First-principles data

According to r2SCAN+D3(BJ), ZrTiI8 (space group C2) has a unit-cell volume (20 atoms) of 786.5 Å³. According to DFT (LDA), Pu2Pt2Pb (space group P4/mbm, #127) has a unit cell volume of 214.0 Å³ and a number of formula units Z of 2. At the DFT (PBEsol) level, bismuth trifluoride (space group P63/mmc, #194) shows a volume of the unit cell of 102.5 Å³ and a number of atoms in the cell of 8. At the DFT (r2SCAN) level, MnPt7 (space group Fm-3m, #225) shows a unit cell volume of 485.4 Å³, a number of formula units Z of 4 and a volume per atom of 15.17 Å³. According to DFT (r2SCAN), RbLaO2 (space group R-3m, #166) has a unit cell volume (hexagonal axes) of 237.2 Å³, a number of formula units Z of 3 and a volume per atom of 19.77 Å³. According to r2SCAN+rVV10, Mn12As3NTe6 (space group Cm) has a unit cell volume (Z = 2) of 1005 Å³. According to r2SCAN+rVV10, Ta2IrTe6 (space group C2/m) has a unit cell volume (18 atoms) of 479.3 Å³. At the DFT (r2SCAN) level, rhodium shows a cell volume of 54.92 Å³ and a number of atoms in the cell of 4. According to r2SCAN+SOC, LaYInGa (space group F-43m, #216) has a cell volume V of 429.1 Å³, a number of atoms in the cell of 16 and a volume per atom of 26.82 Å³. According to r2SCAN+rVV10, CaMg2Mn2(CN2)5 (space group C2/m, #12) has a unit cell volume (Z = 2) of 461.6 Å³. According to PET-OMat-S (machine-learned potential), Sm2FeGe4 (space group Amm2, #38) has a unit-cell volume (14 atoms) of 284.6 Å³. At the TPSS level, B4P2AsSb (space group P-4m2, #115) shows a unit cell volume (Z = 1) of 109.9 Å³.